Calculated properties

| Crystal | Space group | Method | Result |
|---|---|---|---|
| C12H12N2OS | P21 | r2SCAN+rVV10 | electron effective mass along a direction 13° from [10−1] 2.2 m₀; electron effective mass along a direction 26° from [101] 2.7 m₀; electron mass parallel to the b-axis 12 m₀ |
| Na2MnP2O7 | P1 | r2SCAN+U | effective electron mass at 13° to the ab-plane normal 0.51 m₀; electron mass in a direction 21° away from the perpendicular to the b–c plane 0.52 m₀; electron effective mass along a direction 15° from [110] 0.53 m₀ |
| FeAcSbO6 | P-31c, no. 163 | r2SCAN+U | conduction-band effective mass parallel to the ab plane 1.0 m₀; effective electron mass in the c direction 2.2 m₀ |
| C8H3BrO4Zn | P21/c | r2SCAN+rVV10 | out-of-plane (⊥ ab) electron effective mass m* 5.3 m₀; electron mass parallel to the b-axis 7.7 m₀; electron m* (∥ a) 13 m₀ |